r2SCAN gives Y2RuIr3Ge4 (P-4m2, no. 115) a real part of the dielectric function at 633 nm of 0.34 and an imaginary part of the dielectric function at 633 nm of 17. r2SCAN gives Zn4GaSn (F-43m, no. 216) a real part of the dielectric function at 633 nm of -49 and an imaginary part of the dielectric function at 633 nm of 18. r2SCAN gives Mg8Ir4B (Fd-3m, no. 227) a real part of the dielectric function at 633 nm of -1.8 and an imaginary part of the dielectric function at 633 nm of 25. r2SCAN predicts that TiVC (I-42d, no. 122) has a real part of the dielectric function at 633 nm of 1.9 and an imaginary part of the dielectric function at 633 nm of 21. r2SCAN predicts that La2NiAu3 (Pmm2, no. 25) has a real part of the dielectric function at 633 nm of -3.5 and an imaginary part of the dielectric function at 633 nm of 13. r2SCAN predicts that Sc3Os2Al (P4/mmm, no. 123) has a real part of the dielectric function at 633 nm of 9.9 and an imaginary part of the dielectric function at 633 nm of 17. r2SCAN gives LaMgAl (P-62m, no. 189) a real part of the dielectric function at 633 nm of -9.3 and an imaginary part of the dielectric function at 633 nm of 25. r2SCAN predicts that Sc12Cu5In (Immm, no. 71) has a real part of the dielectric function at 633 nm of -6.0 and an imaginary part of the dielectric function at 633 nm of 15. r2SCAN predicts that CaAg2In2 (C2/m, no. 12) has a real part of the dielectric function at 633 nm of -7.5 and an imaginary part of the dielectric function at 633 nm of 18. r2SCAN predicts that CsCl-type TiRh has a real part of the dielectric function at 633 nm of 6.2 and an imaginary part of the dielectric function at 633 nm of 11. r2SCAN predicts that pyrite-type OsTe2 has a real part of the dielectric function at 633 nm of 24 and an imaginary part of the dielectric function at 633 nm of 3.8. r2SCAN gives MgHfNiCu (F-43m, no. 216) a real part of the dielectric function at 633 nm of 0.08 and an imaginary part of the dielectric function at 633 nm of 11. r2SCAN predicts that Mg2Ir5GeB2 (P4/mbm, no. 127) has a real part of the dielectric function at 633 nm of 8.8 and an imaginary part of the dielectric function at 633 nm of 15. r2SCAN gives Sc4AuInC2 (P-6m2, no. 187) a real part of the dielectric function at 633 nm of 7.6 and an imaginary part of the dielectric function at 633 nm of 15. r2SCAN predicts that YbOs2Si2 (I4/mmm) has a real part of the dielectric function at 633 nm of 0.10 and an imaginary part of the dielectric function at 633 nm of 12. r2SCAN gives La4MgAl2 (R-3m) a real part of the dielectric function at 633 nm of -0.52 and an imaginary part of the dielectric function at 633 nm of 20. r2SCAN+rVV10 predicts that YAuTe2 (Amm2, no. 38) has a real part of the dielectric function at 633 nm of 4.6 and an imaginary part of the dielectric function at 633 nm of 11. r2SCAN predicts that RhPdAgIn (F-43m, no. 216) has a real part of the dielectric function at 633 nm of -3.5 and an imaginary part of the dielectric function at 633 nm of 17. r2SCAN gives Fe2PtAl (F-43m, no. 216) a real part of the dielectric function at 633 nm of -5.9 and an imaginary part of the dielectric function at 633 nm of 19. r2SCAN predicts that Hf5Sn3 (P63/mcm, no. 193) has a real part of the dielectric function at 633 nm of 9.0 and an imaginary part of the dielectric function at 633 nm of 27. r2SCAN predicts that BaPdPtAl (R3m, no. 160) has a real part of the dielectric function at 633 nm of -4.7 and an imaginary part of the dielectric function at 633 nm of 10. r2SCAN gives Pd4Cu3As2 (P-3m1) a real part of the dielectric function at 633 nm of -2.2 and an imaginary part of the dielectric function at 633 nm of 14. r2SCAN predicts that Sc2Ti3TaN6 (C2/m, no. 12) has a real part of the dielectric function at 633 nm of -9.0 and an imaginary part of the dielectric function at 633 nm of 3.2. r2SCAN gives Sc4SbS3 (P63/mmc, no. 194) a real part of the dielectric function at 633 nm of -4.1 and an imaginary part of the dielectric function at 633 nm of 6.3. r2SCAN predicts that CuAu-I-type MnPd has a real part of the dielectric function at 633 nm of 14 and an imaginary part of the dielectric function at 633 nm of 41. r2SCAN gives ZrWGe (Pnma, no. 62) a real part of the dielectric function at 633 nm of 5.3 and an imaginary part of the dielectric function at 633 nm of 20. r2SCAN gives AgIn5O8 (F-43m, no. 216) a real part of the dielectric function at 633 nm of 4.1 and an imaginary part of the dielectric function at 633 nm of 0.36. r2SCAN gives ScPdSn2 (P4/mmm, no. 123) a real part of the dielectric function at 633 nm of -3.9 and an imaginary part of the dielectric function at 633 nm of 23. r2SCAN gives Mo3Cr5 (Cmmm, no. 65) a real part of the dielectric function at 633 nm of 14 and an imaginary part of the dielectric function at 633 nm of 35. r2SCAN predicts that TiNiPdIn (F-43m, no. 216) has a real part of the dielectric function at 633 nm of 5.0 and an imaginary part of the dielectric function at 633 nm of 21. r2SCAN+rVV10 gives Ta4Pd3Te16 (C2/m, no. 12) a real part of the dielectric function at 633 nm of 2.7 and an imaginary part of the dielectric function at 633 nm of 15. r2SCAN predicts that WNi2Pt (Pnma, no. 62) has a real part of the dielectric function at 633 nm of 14 and an imaginary part of the dielectric function at 633 nm of 40.